Simulation summary

CuO in C2/c by r2SCAN+U → cell volume V 1288 Å³, number of atoms in the cell 128
WZ GaAs by PBE → cell volume V 94.80 Å³, number of formula units Z 2
BaCu2As2 in I4/mmm, #139 by r2SCAN → cell volume V (Z = 2) 208.1 Å³
La9Pt7 in R-3 by r2SCAN → cell volume V (hexagonal axes) 1308 Å³, number of atoms in the cell 48